Compound  Space group  Case  experiment  Functional  Remark  Result
Tl₃LaTb₂Te₆ (thallium lanthanum terbium telluride)  C2/m  -  -  r2SCAN+rVV10 shifted to the HSE06 gap  -  refractive index at long wavelengths 2.95; electronic permittivity 8.70; refractive index at 589 nm 3.40; birefringence at long wavelengths 0.042; birefringence at 589 nm 0.036; onset of direct absorption at 1 per μm 2.38 eV
Ba4 Na1 O12 Sb3  Im3̄m  Mn-for-Sb substitution  -  r2SCAN with HSE06 band edges  -  emission width at 300 K (electron capture at charge 0) 0.70 eV
YPdSb (yttrium palladium antimonide)  P6₃mc  -  -  r2SCAN  -  volume 22.5 Å³/atom
m-Ni₄B₃  -  (111̄) surface plane, terminated by Ni over 2 Ni  -  r2SCAN  -  surface energy 2.13 J/m2
hcp zinc  -  -  -  r2SCAN  -  nearest neighbours (Zn–Zn) 2.62 Å
Cd5TeS4  R3m  -  -  r2SCAN+rVV10  -  bulk modulus 57 GPa
YPd  Cmcm  (001) surface, ending in YPd over YPd  -  r2SCAN  -  tensile surface stress averaged over directions 0.5 N/m
Ti3Zn2O  P4132  -  -  r2SCAN  -  mean Bader basin volume (Ti) 11.3 Å³; mean Bader basin volume (Zn) 17.4 Å³; mean Bader basin volume (O) 10.1 Å³
Nd₂CoPtO₆ (neodymium cobalt platinum oxide)  P2₁/c  at a temperature of 600 K  -  r2SCAN+U  -  lattice thermal conductivity (a) 2.8 W/(m K); lattice thermal conductivity (b) 2.6 W/(m K); lattice thermal conductivity (c) 3.2 W/(m K)
La₂Pt₃CuSi₄ (lanthanum platinum copper silicide)  P4̄m2  -  -  r2SCAN  -  volume 18.1 Å³/atom
As1 Li2 P1 Sr2  P6̄m2  -  -  r2SCAN + spin-orbit coupling  -  valence split off energy 0.18 eV; valence spin splitting 0.00 meV; conduction spin splitting 0.00 meV
Mg2 S1 Te1  I4̄2d  2 GPa  -  r2SCAN  -  lowest optical phonon at the zone centre (negative if imaginary) 68.15 cm⁻¹; mean lattice thermal conductivity at 300 K 8.133 W/(m K); lattice thermal conductivity across the c axis at 300 K 8.238 W/(m K); lattice thermal conductivity along the c axis at 300 K 7.922 W/(m K); mean lattice thermal conductivity at 300 K with a single isotope of each element 8.455 W/(m K)
Ba3 Ge1 S4  P4/mmm  -  -  mBJ  -  mean electron mass 0.33 m_e
C₈H₁₀CoN₄O₆S₂  P1̄  -  -  r2SCAN+rVV10  -  electron density of states mass 15 m_e; effective density of conduction states at 300 K 1.5e+21 per cm³; distance to the next conduction band of its spin 0.82 eV; distance to the conduction bottom of the other spin 0.97 eV; hole mass 6.9 m_e; hole density of states mass 3.1 m_e
NaFeSnO₄ (sodium iron tin oxide)  Pmc2₁  -  -  r2SCAN+U  -  largest atomic moment 4.02 μB; magnetisation 0.00 T; lead of parallel spins over the best other order -7 meV per magnetic atom
Cu1 S2 Sc1 Se1 Sr1  Cmcm  positive charge carriers (holes)  -  r2SCAN + spin-orbit coupling  The undoped crystal's own electrons and holes change the coefficient by 10 μV/K or more up to 10¹⁸ per cm³ at 900 K, and the second set's often at heavier doping and lower temperature too. Those values hang on the gap, and on giving electrons and holes the same relaxation time. r2SCAN usually makes a gap too narrow. HSE06 gives these bands a gap of 1.68 eV  highest power factor over relaxation time (300 K) 9.6 ×10¹⁰ W/(m K² s); highest power factor over relaxation time (600 K) 26 ×10¹⁰ W/(m K² s); highest power factor over relaxation time (900 K) 37 ×10¹⁰ W/(m K² s)
β-Ga2O3  C2/m  C on O's site next to In on Ga's site  -  PBE0  -  transition level above valence band (0/-1) 4.12 eV; transition level above valence band (-1/-2) 4.17 eV
Au2 Hg1 Se1 Si1 Te3  P1  constrained to the Ag₂HgSiSeTe₃ lattice  -  PBEsol  -  mean distance to the nearest neighbour 2.541 Å; mean distance from the Au site to its first shell of neighbours 2.758 Å
Co1 Fe1 O7 P2  P1  -  -  r2SCAN+U  -  electrons per atom (filled shells, O 2p) 4.9; band centre from the valence band top (filled shells, O 2p) -4.59 eV
BaCaCdSb₂ (barium calcium cadmium antimonide)  Cmc2₁  -  -  r2SCAN+rVV10  -  bulk modulus 39 GPa
intermetallic RuNiZnGa  F4̄3m  -  -  rVV10  without LO-TO splitting  top optical phonon 221 cm-1
C₁₇H₁₂Cl₂N₂O₂Pb  P1̄  -  -  r2SCAN+rVV10  -  distance to the next valence band 0.12 eV
YScAu4Ga2  R-3m  -  -  r2SCAN  metallic, and in good metals electrons carry most of the heat  bulk over shear modulus 8.36; longitudinal sound speed 3.22 km/s; transverse sound speed 1.04 km/s; mean sound speed 1.18 km/s; Debye temperature 132 K; minimum lattice thermal conductivity 0.42 W/(m K)
P63mc InN(10-10) on P63mc AlN(10-10)  -  -  the interface of InN with AlN: conduction band offset = 2.4 eV (in size, (000-1) face, InN on AlN(000-1), photoemission); the interface of InN with AlN (wurtzite): valence band offset = 1.32 eV (in size, film, AlN grown on InN, strained)  r2SCAN+rVV10 with HSE06 band edges  this method missed its lab check  valence offset (film less substrate) 1.24 eV; conduction offset (film less substrate) -3.72 eV
SrNiRuAs₂ (strontium nickel ruthenium arsenide)  I4̄m2  -  -  r2SCAN  -  mean Bader basin volume (Sr) 19.0 Å³; mean Bader basin volume (Ni) 13.1 Å³; mean Bader basin volume (Ru) 18.3 Å³; mean Bader basin volume (As) 22.9 Å³
MgFe2O5  Cmcm  at 600 K  -  r2SCAN+U  -  lattice thermal conductivity within one 100 nm grain (a) 2.7 W/(m K); lattice thermal conductivity within one 100 nm grain (b) 3.0 W/(m K); lattice thermal conductivity within one 100 nm grain (c) 3.5 W/(m K)
SrPd₄B (strontium palladium boride)  Pnma  -  -  r2SCAN  -  resistivity rise at 300 K 0.38 % per K; resistivity at 77 K 3.3 μΩ cm; resistivity of 8nm wire along best of three axes at 300 K 29 μΩ cm; current weighted mean free path at 300 K 13 nm; Drude lifetime at 300 K 23 fs; electronic thermal conductivity by Wiedemann Franz at 300 K 38 W/(m K)
Mo₂Si (molybdenum silicide)  I4/mcm  (312) surface plane  -  r2SCAN  -  work function 4.47 eV
TaB₂/AlGaN₂ (0001̄) interface  -  -  -  r2SCAN with HSE06 band edges  this method failed its lab check  electron barrier 1.83 eV; hole barrier 2.36 eV
Y₆AlS₅ (yttrium aluminum sulfide)  C2/m  -  -  r2SCAN  -  volume 22.2 Å³/atom
ThAl₄C₄ (thorium aluminum carbide)  P3̄m1  (011̄2) surface plane  -  r2SCAN  -  surface ionization energy 3.92 eV
orthorhombic distrontium silicide  -  Y-for-Sr substitution, 4c site (0.15, 0.25, 0.58), most favorable growth conditions for this defect  -  r2SCAN with HSE06 band edges  further charges may be stable  formation energy with Fermi level in mid gap -0.12 eV